Formula & Symmetry & System & Method & Remark & Result \\
\hline
CoSb$_2$F$_{12}$ & P$\bar{1}$ & - & r2SCAN+U+rVV10 shifted to the HSE06 gap & - & long-wavelength refractive index 1.51; optical permittivity ε$_{opt}$ 2.29; 589 nm refractive index 1.52; long-wavelength refractive-index anisotropy 0.005; birefringence Δn at 589 nm 0.005; Abbe's number 63 \\
FeIr5 & P2/m & - & r2SCAN & - & avg. Bader vol. (Fe) 9.4 Å³; avg. Bader vol. (Ir) 14.8 Å³ \\
Li$_2$RuO$_3$ & C2/m & - & r2SCAN & - & formation energy per atom -1.71 eV/atom \\
trigonal PrCrTeO₆ & P3̄1c & - & r2SCAN+U & - & shortest Te–O distance 1.93 Å; shortest Cr–O distance 1.99 Å; shortest Pr–O distance 2.43 Å \\
Pd$_3$Pt$_3$Au$_2$ & C2/m & - & r2SCAN & - & magnetization 0.056 T; spin polarization at E$_F$ -10 % \\
PbVTeO$_6$ & P$\bar{3}$1c & - & r2SCAN & - & largest on-site spin moment (sphere-integrated) 0.78 Bohr magnetons \\
Y$_5$CuW$_8$O$_{32}$ & C2 & - & r2SCAN shifted to the HSE06 gap & - & calculated E$_{onset}$ − E$_g$ 0.37 eV; direct absorption edge (α = 10 μm⁻¹) 2.89 eV; α$_{dir}$(589 nm) 0.42 per μm; ideal solar conversion efficiency of a 0.5 micron thick PV cell without phonon-assisted absorption 15.7 % \\
Tl$_4$CdI$_6$ & P4/mnc & - & r2SCAN and r2SCAN+rVV10 & - & optical permittivity ε$_{opt}$ 6.11; ε$_0$ − ε$_∞$ 15.2; optical refractive index 2.47; birefringence 0.009; normal-incidence reflectance below the band gap 0.180; clamped-ion polarisability 60.5 Å³ per formula unit \\
Tl2PtI4Br2 & C2/m & - & r2SCAN+rVV10 & - & E above hull 6 meV/atom; energy of cohesion 2.71 eV/atom; calculated density 6.95 g/cc; formation enthalpy with spin-orbit coupling -0.479 eV/atom \\
SrNbO3 & P4/mbm & - & r2SCAN & - & calculated density 5.796 g/cc; ⟨d$_{NN}$⟩ 2.158 Å; unit-cell parameter a 5.686 Å; unit cell dimension c 4.050 Å; shortest Nb–X distance (X any atom) 2.025 Å \\
BaAg2AlF8 & P-1 & - & r2SCAN & - & avg. Bader vol. (Ag) 16.1 Å³; avg. Bader vol. (Ba) 23.3 Å³; avg. Bader vol. (Al) 3.0 Å³; avg. Bader vol. (F) 12.8 Å³ \\
C$_{12}$H$_{18}$ClIrO & P$\bar{1}$ & - & r2SCAN+rVV10 & - & principal component of the electric field gradient at the chlorine site 21.4 ×10²¹ V/m²; EFG asymmetry parameter η at the Cl site 0.05 \\
ordered InSe$_{0.75}$S$_{0.25}$ & R3m & 0.5 GPa & r2SCAN+D3(BJ) & - & unit-cell parameter a 3.971 Å; unit cell dimension c 49.56 Å; calculated density 5.359 g/cc; ⟨d$_{NN}$⟩ 2.608 Å; shortest S nearest-neighbour distance 2.544 Å; maximum distance from S to its first-shell neighbors 2.544 Å \\
HfTa$_4$C$_5$ & I4/m & B-on-C substitution (next to 2 Hf and 4 Ta), sublattice concentration 1/15 & HSE06 & doubtful: it includes the strain energy of another functional's geometry & substitutional energy 0.30 eV \\
Ag$_3$Bi$_3$TiSe$_8$ & R$\bar{3}$m & - & r2SCAN+rVV10 & - & bulk modulus B$_0$ 58 GPa \\
Pnnm CrB$_4$ (100) on top of P2$_1$/c SrBiO$_3$ (011) & - & - & r2SCAN+rVV10 & - & shortest interatomic distance across the interface 1.68 Å; interface dipole Δ 0.51 eV \\